Calculated properties

Crystal; Space group; Case; Functional; Result
orthorhombic CdSr2As2; No. 36; -; ensemble Monte Carlo (on r²SCAN's valleys corrected by HSE06); "mean electron velocity over the first 50 nm of travel (E = 100 kV/cm) 3.20 10⁷ cm/s; electron drift velocity at 100 kV/cm 0.55 10⁷ cm/s"
rhombohedral Mg3Si2Te6; No. 148; bands: hse06, direction: fastest, kelvin: 300, field: 100, length: 50; ensemble Monte Carlo (on r²SCAN's valleys corrected by HSE06); "mean electron velocity over the first 50 nm of travel (E = 100 kV/cm) 1.96 10⁷ cm/s; MC-simulated electron mobility μn along the applied field 360 cm² V⁻¹ s⁻¹"